GGA-PBEsol run on Ba5LaP32Th25 (P2/m, monoclinic) finished: enthalpy of formation = -1.4 eV atom⁻¹